Within r2SCAN+rVV10, Cd3AsCl3 in Pnma, no. 62 is found to have a net magnetic moment of 0.00 μB/formula unit.
Within r²SCAN, Hf2NbMn3 in P63/mmc, no. 194 is found to have a magnetic moment per formula unit of 0.00 μB.
ScNiCr2O6 in R3, no. 146 was studied in HSE06 (remark: not the ground state), where its total spin moment per formula unit equals 7.0 μB.
Within optB86b-vdW, Hf3Se2 in I4/mmm, no. 139 is found to have a magnetic moment per formula unit of 0.00 μB.